Computed values

formula & space group & case & theory & remark & result \\
\hline
Bi4Cu3La3 & I-43d, No. 220 & Cu on the La site, in the growth that favours it most & r²SCAN+rVV10 with HSE06 band edges & further charges may be stable & formation energy at the VBM for charge state 0 2.70 eV; formation energy at the VBM for charge state -1 2.71 eV; formation energy at the VBM for charge state -2 2.77 eV; formation energy at the VBM for charge state -3 3.93 eV \\
Li3S4TiTl & P-43m, No. 215 & S self-interstitial, in the growth that favours it most & r²SCAN+rVV10 with HSE06 band edges & - & formation energy at the VBM for charge state +2 -0.81 eV; formation energy at the VBM for charge state +1 -0.26 eV; formation energy at the VBM for charge state 0 0.34 eV; formation energy at the VBM for charge state -1 3.63 eV; formation energy at the VBM for charge state -2 6.03 eV \\
CdHgTe2 & P-4m2, No. 115 & Li at the Cd position, in the growth that favours it most & r²SCAN+rVV10 with HSE06 band edges & - & formation energy at the VBM for charge state +1 0.98 eV; formation energy at the VBM for charge state 0 0.64 eV; formation energy at the VBM for charge state -1 0.66 eV \\
AsS & Pbcn, No. 60 & N at the S position, site 8d at 0.11 0.39 0.54, in the growth that favours it most & r²SCAN+rVV10 with HSE06 band edges & - & formation energy at the VBM for charge state 0 2.88 eV; formation energy at the VBM for charge state -1 2.94 eV \\
smithsonite (CO3Zn) & - & Cu at the Zn position, in the growth that favours it most & r²SCAN with HSE06 band edges & - & formation energy at the VBM for charge state -1 3.60 eV \\
CuS5Sb2Sc & Cmc21, No. 36 & Sb on the Sc site, in the growth that favours it most & r²SCAN+rVV10 with HSE06 band edges & further charges may be stable & formation energy at the VBM for charge state +2 -0.08 eV; formation energy at the VBM for charge state +1 0.24 eV; formation energy at the VBM for charge state 0 0.54 eV \\
BeCdP4Si2 & I-4, No. 82 & Dy at the Cd position, in the growth that favours it most & r²SCAN with HSE06 band edges & - & formation energy at the VBM for charge state +1 1.08 eV; formation energy at the VBM for charge state 0 2.89 eV; formation energy at the VBM for charge state -1 5.17 eV; formation energy at the VBM for charge state -2 7.59 eV \\
orthorhombic MgSiN2 & Pna21 & N vacancy, site 4a at 0.11 0.16 0.42, in the growth that favours it most & r²SCAN with HSE06 band edges & - & formation energy at the VBM for charge state +3 -1.95 eV; formation energy at the VBM for charge state +2 -1.35 eV; formation energy at the VBM for charge state +1 -0.43 eV; formation energy at the VBM for charge state 0 3.24 eV; formation energy at the VBM for charge state -1 7.58 eV; formation energy at the VBM for charge state -2 13.10 eV \\
O6SrV2 & C2/m, No. 12 & Li at the Sr position, in the growth that favours it most & r²SCAN with HSE06 band edges & further charges may be stable; The perfect crystal gains by a distortion that a defect or a carrier set off in another calculation, so it is probably unstable at 0 K, and these numbers are for the undistorted form & formation energy at the VBM for charge state +2 -1.46 eV; formation energy at the VBM for charge state +1 -0.12 eV; formation energy at the VBM for charge state 0 1.63 eV; formation energy at the VBM for charge state -1 2.58 eV \\
GeO8Ti3 & C222, No. 21 & Al at the Ti position, site 4k at 0.25 0.25 0.75, in the growth that favours it most & r²SCAN with HSE06 band edges & - & formation energy at the VBM for charge state -1 2.64 eV \\
Cd4MgTe5 & R3m, No. 160 & Te self-interstitial, in the growth that favours it most & r²SCAN+rVV10 with HSE06 band edges & - & formation energy at the VBM for charge state +2 1.48 eV; formation energy at the VBM for charge state +1 1.58 eV; formation energy at the VBM for charge state 0 1.71 eV; formation energy at the VBM for charge state -1 3.86 eV; formation energy at the VBM for charge state -2 5.75 eV \\
α-AgS2Sb & C2/c, No. 15 & Sb on the S site, site 8f at 0.11 0.31 0.41, in the growth that favours it most & r²SCAN with HSE06 band edges & - & formation energy at the VBM for charge state -1 2.15 eV \\
La4N2Se3 & C2/c, No. 15 & La self-interstitial, in the growth that favours it most & r²SCAN+rVV10 with HSE06 band edges & further charges may be stable & formation energy at the VBM for charge state +3 -2.71 eV; formation energy at the VBM for charge state +2 -0.83 eV; formation energy at the VBM for charge state +1 1.51 eV; formation energy at the VBM for charge state 0 3.71 eV; formation energy at the VBM for charge state -2 8.95 eV \\
C6H6N4O3Pb & P-1, No. 2 & missing Pb atom, in equilibrium with the phases into which the crystal would decompose & r²SCAN+rVV10 with HSE06 band edges & further charges may be stable & formation energy at the VBM for charge state -2 7.40 eV \\
Na5Nd4Si4O16F & I-4 & interstitial H, in the growth that favours it most & r²SCAN with HSE06 band edges & - & formation energy at the VBM for charge state +1 -1.82 eV; formation energy at the VBM for charge state 0 3.10 eV; formation energy at the VBM for charge state -1 6.51 eV \\
Ca5ZnO6 & C2/m & Zn on Ca's site, site 4g at 0 0.34 0, in the growth that favours it most & r²SCAN with HSE06 band edges & further charges may be stable & formation energy at the VBM for charge state +1 -0.69 eV; formation energy at the VBM for charge state 0 0.28 eV \\